DFT results

| Compound | Space group | System | Method | Remark | Result |
|---|---|---|---|---|---|
| Al2O3 | - | Ge migration by the interstitial mechanism, corundum, charge 0 | DFT-HSE06 | this method missed its lab check | migration barrier (within the (0 0 1) plane) 1.92 eV |
| Na<sub>2</sub>GeN<sub>2</sub> | I4/mmm | +1.5% (100) biaxial strain | DFT-r2SCAN | - | lowest optical phonon at the zone centre (negative if imaginary) 104.7 cm⁻¹ |
| Cs<sub>2</sub>LiAcCl<sub>6</sub> | Fm-3m | - | DFT-HSE06 | - | theoretical band gap 6.6 eV |
| CuC<sub>3</sub>NH<sub>4</sub>I | P-1 | - | r2SCAN+rVV10 shifted to the HSE06 gap | - | theoretical onset above band gap 0.37 eV; onset of direct absorption at 10 per μm 2.89 eV; direct absorption at 589 nm 0.00 per μm; efficiency of an ideal solar cell 0.5 μm thick by direct absorption 11.4 % |
| AgSbSe | Pnma | - | r2SCAN+rVV10 | - | electron effective mass 0.36 m_e |
| AgGa<sub>0.233</sub>Al<sub>0.767</sub>O<sub>2</sub> | R-3m | random solid solution | DFT-r2SCAN | - | mixing energy 3.6 meV/atom; interaction parameter 0.080 eV per shared site; density 6.54 g/cm³; volume above Vegard's law 0.0 % |
| Cs<sub>2</sub>FeCrS<sub>4</sub> | Fddd | - | r2SCAN+rVV10 | - | theoretical least direct gap 0.87 eV |
| Sr<sub>3</sub>Pb<sub>3</sub>Bi<sub>6</sub>Te<sub>16</sub> | R-3m | - | r2SCAN+rVV10 | - | theoretical band gap 0.0 eV |
| Ru<sub>2</sub>O<sub>5</sub>(100) slab | C2/c | outermost layer O, subsurface Ru | DFT-r2SCAN | - | work function 5.7 eV |
| La3ZnIn2 | P4/mmm | - | DFT-r2SCAN | - | electrons per atom (filled shells, La 5d) 2.3; band centre from the Fermi level (filled shells, La 5d) -1.59 eV; electrons per atom (filled shells, La 4f) 0.1; band centre from the Fermi level (filled shells, La 4f) -0.90 eV; electrons per atom (filled shells, Zn 3d) 9.9; band centre from the Fermi level (filled shells, Zn 3d) -7.11 eV |
| Cs<sub>2</sub>BaPb<sub>4</sub> | Cmcm | - | DFT-r2SCAN | - | theoretical band gap with spin-orbit coupling 0.00 eV |
| InCrFCl<sub>2</sub> | P4/mmm | spiral order, spins rotating in 120° steps | DFT-PBEsol | - | largest spin moment on one atom 3.610 μB; energy relative to the parallel start 1.350 meV per Cr atom |
| C<sub>5</sub>H<sub>8</sub>ClNO<sub>3</sub> | P2<sub>1</sub>2<sub>1</sub>2<sub>1</sub> | - | r2SCAN+rVV10 | - | formation energy -0.5 eV/atom |
| AgCuIn<sub>2</sub>Te<sub>2</sub>Se<sub>2</sub> | C2 | - | r2SCAN with spin–orbit coupling | The undoped crystal's own electrons and holes change the coefficient by 10 μV/K or more up to 10¹⁸ per cm³ at 300 K, up to 10¹⁹ at 600 K and up to 10²⁰ at 900 K, and the second set's often at heavier doping and lower temperature too. Those values, of which some even have their sign reversed, hang on the gap, and on giving electrons and holes the same relaxation time. r2SCAN usually makes a gap too narrow. HSE06 gives these bands a gap of 0.65 eV | undoped conductivity over relaxation time (third, 300 K) 0.053 ×10¹⁸ per Ω m s; undoped conductivity over relaxation time (third, 600 K) 0.50 ×10¹⁸ per Ω m s; undoped conductivity over relaxation time (third, 900 K) 1.3 ×10¹⁸ per Ω m s |
| Pt(100) (Fm-3m)/NaInS<sub>2</sub>(10-14) (R-3m) | - | - | r2SCAN+rVV10 with HSE06 band edges | this method failed a lab check: a barrier's change between two metals on one substrate | electron barrier 0.480 eV; hole barrier 2.32 eV |
| K<sub>3</sub>Tm<sub>3</sub>ZrS<sub>8</sub> | R-3m | - | r2SCAN+rVV10 | 4f levels left out | energy above hull 0.0 meV/atom; density 4.19 g/cm³ |